| Formula | Space group | Functional | Remark | Result |
|---|---|---|---|---|
| Cu5AuTa2Se8 | P-42m, no. 111 | r2SCAN+rVV10 | - | unit cell volume 365.6 Å³; number of formula units Z 1 |
| CsSbO(OH)4 | I-4 | HSE06 | - | unit-cell volume 265.1 Å³; number of atoms in the cell 22; volume per atom 12.05 Å³ |
| CuAgSb2Se4 | Pmn21, no. 31 | PBEsol | - | unit cell volume (16 atoms) 388.0 Å³; volume per atom 24.25 Å³ |
| YAuSe2 | R-3m, no. 166 | SCAN+rVV10 | - | unit cell volume (hexagonal axes, Z = 3) 356.5 Å³ |
| In3GaPAs2Sb | Pm, no. 6 | PBEsol | - | unit cell volume 219.9 Å³; number of formula units Z 1 |
| NbAuZn | Cmcm, no. 63 | MACE-MPA-0 (machine-learned potential) | doubtful: it relaxed to a cell whose proportions differ from the given one's by over 8% | cell volume V 205.5 Å³; number of formula units Z 4; volume per atom 17.13 Å³ |
| Rb2Ni2O3F2 | C2/m | PBE+U | - | unit cell volume 663.8 Å³; number of formula units Z 4; volume per atom 18.44 Å³ |
| C16H28N2S2Zn | C2 | LDA | - | volume of the conventional unit cell 1679 Å³; number of atoms in the cell 196; volume per atom 8.564 Å³ |